Simulation summary

Formula, Space group, Functional, Bulk modulus B_0 [GPa]
Ti3Re4Si, "Im-3m, cubic", r²SCAN, 256
Fe7O7(OH)5, "Cm, monoclinic", r2SCAN+U+rVV10, 96
V4NiGa, "Cmmm, orthorhombic", r²SCAN, 192
Ba3MgO4, Pm-3m, GGA-PBEsol, 84
Lu6NiIn2, "P-62m, hexagonal", PET-OMat-S (machine-learned potential), 55
monoclinic PdSe2, -, r²SCAN, 54
Ca2HfZrO6, "C2/m, monoclinic", HISS+SOC, 154
PdPtTe4, "P2/m, monoclinic", r2SCAN+rVV10, 59
SrPt2Cd3, P6/mmm, BEEF-vdW, 67
Mg6PtIn2, "P-62m, hexagonal", r²SCAN, 50
CuNb2O6, "Immm, orthorhombic", r²SCAN, 194
LaMnSi, "P4/nmm, tetragonal", r²SCAN, 61
Tb7RhI12, "R-3, rhombohedral", r2SCAN+rVV10, 20
Ba2Rh2Ir3B4, "Fmmm, orthorhombic", r²SCAN, 174
Pd9SnPb2, P-3m1, MACE-MPA-0 (machine-learned potential), 141
Ru5Ir4, "R-3m, rhombohedral", r²SCAN, 358
Hf2GeSb3, "P-4m2, tetragonal", r²SCAN, 100
Mn2AgAu8, C2/m, r²SCAN, 135
Sr2ZnMnO2S2, "P3m1, trigonal", r²SCAN, 68
ScHf2Cu3, P4/mmm, GGA-PBEsol, 121
Ni12O13, "C2/m, monoclinic", r2SCAN+U+rVV10, 205
Tc8Rh, I4/mmm, r²SCAN, 318
CaZn7O8, P3m1, r²SCAN, 136
BaNdMgTaO6, "P21, monoclinic", r²SCAN, 139
BaCuVO3(PO4), "Pnma, orthorhombic", r2SCAN+U, 90
NiGeSb, "P21/c, monoclinic", r²SCAN, 106
Ru3Be, "P63/mmc, hexagonal", r²SCAN, 255
Cu3MgFe2O8, "R-3m, rhombohedral", r2SCAN+U+rVV10, 194
Sc6Sb5Te, C2/m, r2SCAN+rVV10, 72
Ta2FeOsAl2, "Cmcm, orthorhombic", r²SCAN, 211
Zr4Si4As2SeS, "P4mm, tetragonal", r²SCAN, 124
ZnGa3, "Cmmm, orthorhombic", r²SCAN, 64